At the PET-MAD-S 1.6+D3(BJ) (machine-learned potential) level, ZrSSe (space group P3m1) shows a unit cell volume (3 atoms) of 72.04 Å³.

At the DFT-PBEsol level, CoIrMo4Si2 (space group P-4m2) shows a unit cell volume of 109.5 Å³ and a number of formula units Z of 1.